Crystal & Theory & Remark & κ at 300 K in the Allen-Feldman model [W/(m·K)] & D$_{th}$ at 300 K [mm²/s] \\
\hline
a-B$_{61}$H$_{31}$N$_8$ (density 1.175 g/cm³) & r2SCAN+rVV10 & a learned potential made the glass; this method failed its lab check; its conductivities tend to be low & 0.354 & 0.234 \\
a-Si$_{56}$N$_{44}$ (density 2.637 g/cm³) & r2SCAN+rVV10 & a learned potential made the glass; this method failed its lab check; its conductivities tend to be low & 1.04 & 0.556 \\
a-SnO$_2$–In$_2$O$_3$–Ga$_2$O$_3$ (77.3 mol% SnO$_2$, 14.7 mol% In$_2$O$_3$, 8 mol% Ga$_2$O$_3$) & r2SCAN+rVV10 & a learned potential made the glass; this method failed its lab check; its conductivities tend to be low & 0.794 & 0.325 \\
a-(PbO)$_{0.575}$(Ga$_2$O$_3$)$_{0.25}$(TeO$_2$)$_{0.175}$ & r2SCAN+rVV10 & a learned potential made the glass; this method failed its lab check; its conductivities tend to be low & 0.389 & 0.197 \\
amorphous Zn74Sn26 oxide & r2SCAN+rVV10 & a learned potential made the glass; this method failed its lab check; its conductivities tend to be low & 0.814 & 0.300 \\
a-Si$_{0.82}$Al$_{0.18}$O$_{1.319}$N$_{0.394}$ & r2SCAN+rVV10 & a learned potential made the glass; this method failed its lab check; its conductivities tend to be low & 1.01 & 0.543 \\
a-(In$_2$O$_3$)$_{0.329}$(ZnO)$_{0.378}$(ZrO$_2$)$_{0.224}$(Ga$_2$O$_3$)$_{0.07}$ & r2SCAN+rVV10 & a learned potential made the glass; this method failed its lab check; its conductivities tend to be low & 0.827 & 0.323 \\
amorphous La50Nb19Hf17Bi14 oxide & r2SCAN+rVV10 & a learned potential made the glass; this method failed its lab check; its conductivities tend to be low & 0.687 & 0.315 \\